cubic spinel Al₂ZnS₄ was studied in r²SCAN, where its net magnetic moment μ equals 0.00 Bohr magnetons per atom.
Within r²SCAN, Co₂SrSiGe (I4mm, no. 107) (with the lattice vectors of SrRh₂SiGe) is found to have a net magnetic moment μ of 0.22 Bohr magnetons per atom.
InZnAsSe (Pmn2₁, no. 31) was studied in HSE, where its net magnetic moment μ equals 0.00 Bohr magnetons per atom.
BaLi₂Si (Pmmn, no. 59) was studied in r²SCAN, where its net magnetic moment μ equals 0.00 Bohr magnetons per atom.
Co₄CaO₈ (C2/m, no. 12) was studied in r2SCAN+U, where its net magnetic moment μ equals 0.00 Bohr magnetons per atom.
Within r²SCAN, PdPtZn2 (P4/mmm) is found to have a net magnetic moment μ of 0.00 Bohr magnetons per atom.
PdLa₄ (I4/m, no. 87) was studied in r²SCAN, where its net magnetic moment μ equals 0.00 Bohr magnetons per atom.
L12 Ni₃Mn (+1% strain applied along the [110] axis) was studied in LDA (VWN), where its net magnetic moment μ equals 1.10 Bohr magnetons per atom. Measurements on unstrained Ni0.75Mn0.25 (Pm-3m) find a saturation moment per atom of 1.02 μB (atomically ordered).
Within r2SCAN+rVV10, Ag2NpI8 (C2/m) is found to have a net magnetic moment μ of 0.00 Bohr magnetons per atom.
Ca3WInAs5 (P63mc) was studied in r²SCAN, where its net magnetic moment μ equals 0.00 Bohr magnetons per atom.
Within r2SCAN+U, Ni₄NaK₃Si₄O₁₄ (P312, no. 149) is found to have a net magnetic moment μ of 0.00 Bohr magnetons per atom.
Within r²SCAN, Bi₃Pd₁₂Ni (P4/mmm, no. 123) is found to have a net magnetic moment μ of 0.00 Bohr magnetons per atom.
Within r²SCAN, Ruddlesden-Popper CoSr₂O₄ (remark: the magnetic order is undecided) is found to have a net magnetic moment μ of 0.29 Bohr magnetons per atom.
Within r2SCAN+U, NiFeO(PO4) (Pnma) is found to have a net magnetic moment μ of 0.00 Bohr magnetons per atom.
Within r²SCAN, Ni₆Pd (R3̄m, no. 166) is found to have a net magnetic moment μ of 0.68 Bohr magnetons per atom.
Within r²SCAN, MnCrZr (Pm, no. 6) is found to have a net magnetic moment μ of 0.01 Bohr magnetons per atom.
Within HSE, Gd₃SbO₇ (Cmcm, no. 63) is found to have a net magnetic moment μ of 1.91 Bohr magnetons per atom.
A (0001)-oriented surface of CoRu₃ (P6₃/mmc, no. 194) (4.2 Å thick film) was studied in MS0, where its net magnetic moment μ equals 0.32 Bohr magnetons per atom.
Within r²SCAN, Si4O7 (C2/c) is found to have a net magnetic moment μ of 0.00 Bohr magnetons per atom.
VFeCoO₅ (Pnma, no. 62) was studied in r2SCAN+U, where its net magnetic moment μ equals 0.25 Bohr magnetons per atom.
Within GGA-PBEsol, VF₃ (Pm3̄m, no. 221) is found to have a net magnetic moment μ of 0.50 Bohr magnetons per atom.
Within LDA, C₂₆H₁₂Br₄FeO₂S₁₂ (C2/c, no. 15) is found to have a net magnetic moment μ of 0.09 Bohr magnetons per atom.
Within r2SCAN+U+rVV10, MnGa2I2Cl6 (C2/m) is found to have a net magnetic moment μ of 0.45 Bohr magnetons per atom.
HoAgSe2 (P212121) was studied in r2SCAN+rVV10 (remark: 4f moments left out), where its net magnetic moment μ equals 0.00 Bohr magnetons per atom.